Computed values

When Al<sub>2</sub>Pt<sub>2</sub>CoFeHf<sub>2</sub> in No. 115 is calculated with r2SCAN meta-GGA, the site moments (Co) is 1.65 μB.
When AuAg<sub>2</sub>Sr<sub>3</sub>Ba<sub>3</sub> in No. 189 is calculated with r2SCAN meta-GGA, the site moments (Ba) is 0.07 μB, the site moments (Sr) is 0.04 μB and the site moments (Ag) is 0.03 μB.
When Ni<sub>2</sub>Ag<sub>2</sub>AsO<sub>6</sub> in No. 12 is calculated with r2SCAN meta-GGA, the site moments (Ni) is 1.34 μB.
We ran r2SCAN meta-GGA on Ni<sub>2</sub>Sr<sub>3</sub> in No. 65 and found that its site moments (Ni) is 0.26 μB.
We ran r2SCAN+U on NpCuAg<sub>2</sub>O<sub>6</sub> in No. 12 and found that its site moments (Ag) is -0.06 μB, its site moments (Cu) is 0.25 μB and its site moments (Np) is 0.15 μB.
When Y3MoO7 in C2221 is calculated with r2SCAN+U, the site moments (Mo) is 0.54 μB.
We ran r2SCAN+rVV10 on C6H18Cl2CoN18O4 in P1 and found that its site moments (Co) is 0.87 μB.
When Mg2CoRhSb2 in Ibam is calculated with r2SCAN meta-GGA, the site moments (Co) is 1.24 μB and the site moments (Rh) is 0.05 μB.
We ran r2SCAN meta-GGA on AlCo<sub>3</sub>Fe<sub>2</sub> in No. 65 and found that its site moments (Fe) is 3.02 μB and its site moments (Al) is -0.09 μB.
We ran r2SCAN+rVV10 on RbPb2PuCl8 in Pmmm and found that its site moments (Pu) is 4.78 μB.
We ran r2SCAN meta-GGA on BaCm(PO<sub>4</sub>)<sub>2</sub> in No. 15 and found that its site moments (Cm) is 6.08 μB.
When FeMnCuTe<sub>4</sub> in No. 91 is calculated with r2SCAN meta-GGA, the site moments (Cu) is -0.09 μB, the site moments (Mn) is 3.90 μB and the site moments (Fe) is 2.83 μB.